Calculated properties

[r²SCAN+rVV10] rhombohedral Sb(01-15)/orthorhombic CaSnO3(010) interface: shortest nearest-neighbor distance across the interface = 2.10 Å, interface dipole barrier = -0.391 eV
[r²SCAN+rVV10] hexagonal Tb(10-10)/rhombohedral NaTmS2(10-14) interface: shortest nearest-neighbor distance across the interface = 2.78 Å, interface dipole barrier = 0.63 eV
[r²SCAN+rVV10] rhombohedral Pt3Te4(0001)/rhombohedral RbTbSe2(10-14) interface: shortest nearest-neighbor distance across the interface = 3.25 Å, interface dipole barrier = 0.71 eV
[r²SCAN+rVV10] hexagonal Mg(10-11)/cubic CsBr(110) interface: shortest nearest-neighbor distance across the interface = 2.91 Å, interface dipole barrier = 1.47 eV
[r²SCAN+rVV10] hexagonal LaZn5(10-10)/orthorhombic SrBi2Ta2O9(110) interface: shortest nearest-neighbor distance across the interface = 2.01 Å, interface dipole barrier = 0.89 eV
[r²SCAN+rVV10] hexagonal Li3As(10-10)/cubic Si(111) interface, lattice match 3: shortest nearest-neighbor distance across the interface = 2.40 Å
[r²SCAN+rVV10] bcc Cs(110)/cubic BP(110) interface: shortest nearest-neighbor distance across the interface = 3.22 Å, interface dipole barrier = -2.67 eV
[r²SCAN+rVV10] orthorhombic InS(010)/cubic C(111) interface: shortest nearest-neighbor distance across the interface = 1.84 Å
[r²SCAN+rVV10] face-centered cubic Pd(100)/cubic CaF2(111) interface: shortest nearest-neighbor distance across the interface = 2.35 Å, interface dipole barrier = 0.825 eV
[r²SCAN+rVV10] monoclinic HfTe3(001)/cubic BaZrO3(100) interface: shortest nearest-neighbor distance across the interface = 3.25 Å, interface dipole barrier = -0.12 eV
[r²SCAN+rVV10] NaCl-type NdS(100)/cubic ScPtSb(100) interface: shortest nearest-neighbor distance across the interface = 2.32 Å, interface dipole barrier = -1.65 eV
[r²SCAN+rVV10] Pm-3m YPd3(100) on C2/m Al2O3(100): shortest nearest-neighbor distance across the interface = 2.41 Å, interface dipole barrier = 1.05 eV
[r²SCAN+rVV10] hexagonal Dy(0001)/β-Zr2N2S(0001) interface: shortest nearest-neighbor distance across the interface = 2.48 Å, interface dipole barrier = -0.689 eV
[r²SCAN+rVV10] tetragonal CoSn2(101)/monoclinic BiVO4(010) interface: shortest nearest-neighbor distance across the interface = 1.94 Å, interface dipole barrier = -0.620 eV
[r²SCAN+rVV10] cubic Laves phase YPt2(111)/monoclinic Nb2O5(100) interface: shortest nearest-neighbor distance across the interface = 2.16 Å, interface dipole barrier = -1.20 eV
[r²SCAN+rVV10] hexagonal Mg(0001)/ε-GaSe(0001) interface: shortest nearest-neighbor distance across the interface = 3.13 Å, interface dipole barrier = -0.0886 eV
[r²SCAN+rVV10] orthorhombic PtGe(001)/tetragonal Pr2O2Te(101) interface: shortest nearest-neighbor distance across the interface = 1.83 Å, interface dipole barrier = 2.29 eV
[r²SCAN+rVV10] orthorhombic PtSi(100)/cubic BeS(111)B interface: shortest nearest-neighbor distance across the interface = 2.26 Å, interface dipole barrier = 0.476 eV
[r²SCAN+rVV10] orthorhombic HfSi2(010)/hexagonal AlN(11-20) interface: shortest nearest-neighbor distance across the interface = 2.14 Å
[r²SCAN+rVV10] rhombohedral B13C2(0001)/orthorhombic InGaN2(010) [wurtzite (10-10)] interface: shortest nearest-neighbor distance across the interface = 1.47 Å
[r²SCAN+rVV10] orthorhombic WP2(010)/tetragonal MgSiAs2(100) interface: shortest nearest-neighbor distance across the interface = 2.39 Å, interface dipole barrier = 0.24 eV
[r²SCAN+rVV10] hexagonal Cr2AlC(10-10)/cubic PbS(100) interface: shortest nearest-neighbor distance across the interface = 2.20 Å
[r²SCAN+rVV10] rutile-type RuO2(100)/full-Heusler Co2FeAl(110) interface: shortest nearest-neighbor distance across the interface = 1.82 Å
[r²SCAN+rVV10] tetragonal Bi2OS2(001)/orthorhombic SrBi2Ta2O9(100) interface: shortest nearest-neighbor distance across the interface = 2.69 Å